Simulation summary

With DFT-r2SCAN, we obtain for trigonal Cd<sub>2</sub>Zn<sub>4</sub>S<sub>3</sub>Se<sub>3</sub> (P3m1) a hole conductivity effective mass (directional harmonic mean) of 0.432 m0.